First-principles data

PdP2 [C2/c, no. 15] | r²SCAN | unit cell volume (Z = 4) 202.6 Å³
Sr3BiBr3 [Pm-3m, no. 221] | r²SCAN | unit cell volume (Z = 1) 271.7 Å³
Pt3Zn [Fmmm, no. 69] | PET-OMat-S (machine-learned potential) | unit cell volume 244.0 Å³ | number of formula units Z 4
Fe2Pd6CuAg [Cm, no. 8] | EAM (force field) | unit cell volume (20 atoms) 282.5 Å³ | volume per atom 14.13 Å³
Ac4AsPH4Br2 [C2/m] | PET-MAD-S 1.6 (machine-learned potential) | unit cell volume (24 atoms) 544.4 Å³
Cu2ZnSiTe4 [I-42m] | HSE06+D3 | unit cell volume (16 atoms) 408.2 Å³
VCr3Pt12 [P4/mmm, no. 123] | r²SCAN | unit cell volume (Z = 1) 236.5 Å³
Nb5VIn2 [I4/mmm] | r²SCAN | unit cell volume (16 atoms) 292.7 Å³ | volume per atom 18.29 Å³
TiRu8 [I4/mmm, no. 139] | PET-MAD-S 1.6 (machine-learned potential) | unit cell volume 249.0 Å³ | number of atoms in the cell 18 | volume per atom 13.83 Å³
Sn4SSe3 [Pmmm, no. 47] | GGA-PBEsol | unit cell volume 205.5 Å³ | number of formula units Z 1
Ca5Pt2Cd [I4/mcm, no. 140] | r²SCAN | unit cell volume (Z = 4) 891.2 Å³
CuCo5O8 [R-3m, no. 166] | PBE+U | unit cell volume (hexagonal axes) 411.6 Å³ | number of formula units Z 3
C10H10CuN2S8 [P-1] | optB88-vdW | unit cell volume (Z = 2) 800.9 Å³
TlCuFe2Se2S2 [I-4m2, no. 119] | r²SCAN | unit cell volume 346.7 Å³ | number of formula units Z 2 | volume per atom 21.67 Å³
IrPd2 [I4/mmm, no. 139] | r²SCAN | unit cell volume 88.20 Å³ | number of formula units Z 2
CaY2O4 [Pnma, no. 62] | HSE | unit cell volume (28 atoms) 387.0 Å³
CdGeO3 ilmenite [R-3] | optPBE-vdW | unit cell volume (hexagonal axes) 357.2 Å³ | number of formula units Z 6
GdVO4 [P4/nbm] | HISS | unit cell volume 143.5 Å³ | number of atoms in the cell 12
Cu6In2N [Fm-3m] | PET-OMAD-S (machine-learned potential) | unit cell volume 465.3 Å³ | number of atoms in the cell 36
Sn3Si2 [Imma, no. 74] | GFN1-xTB (tight binding) | unit cell volume 568.5 Å³ | number of formula units Z 4 | volume per atom 28.43 Å³
BaCuAl2 [R-3m, no. 166] | AM05 | unit cell volume (hexagonal axes, Z = 3) 288.7 Å³ | volume per atom 24.06 Å³
TiV5Cr2 [I4/mmm, no. 139] | GGA-PBEsol | unit cell volume (Z = 2) 204.5 Å³ | volume per atom 12.78 Å³
CdCo3S4 [P-43m, no. 215] | r²SCAN | unit cell volume 158.2 Å³ | number of formula units Z 1 | volume per atom 19.77 Å³
HfNbMo6 [P4/mmm, no. 123] | r²SCAN | unit cell volume (Z = 1) 131.0 Å³ | volume per atom 16.37 Å³